First-principles data

DFT (LDA) predicts that Pd2In3 (P-3m1) has a unit-cell volume (Z = 1) of 95.50 Å³.
CHGNet 0.3.0 (machine-learned potential) gives SiO2 (Imma) a unit-cell volume (Z = 8) of 456.4 Å³ and a volume per atom of 19.02 Å³.
rev-vdW-DF2 predicts that Pb2CdI6 (P-31m) has a unit-cell volume (Z = 1) of 365.9 Å³ and a volume per atom of 40.66 Å³.
DFT-r2SCAN predicts that Sc2FeCo5Si2 (P4/mbm) has a unit-cell volume of 261.0 Å³ and a number of atoms in the cell of 20.
MACE-MPA-0 (machine-learned potential) gives InSbTe2 (P4/mmm) a unit-cell volume of 127.9 Å³ and a number of formula units Z of 1.
r2SCAN+rVV10 predicts that FrTbZnSe3 (Cmcm) has a unit-cell volume (Z = 4) of 730.3 Å³.
DFT-r2SCAN gives Pt4Pd2GeSi2 (Immm) a unit-cell volume (18 atoms) of 284.7 Å³.
r2SCAN+rVV10 gives beta-mercuric chromate a unit-cell volume (Z = 4) of 349.4 Å³.
MACE-MPA-0 (machine-learned potential) gives Al2Rh (P4/mmm) a unit-cell volume (3 atoms) of 50.55 Å³.
r2SCAN+rVV10 predicts that wolframite-type InVO4 (P2/c) has a unit-cell volume of 130.6 Å³ and a number of atoms in the cell of 12.
DFT-r2SCAN gives Co2BeSi2 (P-4c2) a unit-cell volume (20 atoms) of 217.0 Å³ and a volume per atom of 10.85 Å³.
PET-OMat-S (machine-learned potential) gives MgZn3Se4 (Pm-3m) a unit-cell volume of 158.4 Å³ and a number of formula units Z of 1.